D022 ZrAl3 in I4/mmm by r2SCAN → reflectance (λ = 450 nm) 53 %, reflectance (λ = 550 nm) 51 %, reflectance (λ = 633 nm) 46 %, reflectance (λ = 650 nm) 46 %
monoclinic TiZnCu2O4 in P2/m, monoclinic by HSE06 → calculated lowest direct bandgap 2.31 eV
tetragonal Mn3V2Ti in P4/mmm, tetragonal by r2SCAN → magnetic moment 0.21 μ_B/atom
orthorhombic Rh3Fr2O4 in Fmmm, orthorhombic by r2SCAN → reflectance (λ = 450 nm) 8 %, reflectance (λ = 550 nm) 27 %, reflectance (λ = 633 nm) 35 %, reflectance (λ = 650 nm) 35 %
rhombohedral Pt3CoSb8 in R-3, rhombohedral by r2SCAN → number of electrons in occupied 5p states per Sb atom 3.3, centroid of the occupied Sb 5p PDOS (EF = 0) -3.10 eV
monoclinic Sr2FeB2O6 in C2/m, monoclinic by r2SCAN+U → conduction-band effective mass at 7° from the normal to the (001) plane 1.9 m_e, electron effective mass in a direction tilted 7 degrees from the a axis 2.3 m_e, me*[010] 4.2 m_e
orthorhombic Fe2MnSiGe in Pmm2, orthorhombic by PET-OMat-S (machine-learned potential) → total energy with respect to the P2/m-ordered phase -0.581 meV/atom
orthorhombic Al4Y in Imma, orthorhombic by r2SCAN → K0 81 GPa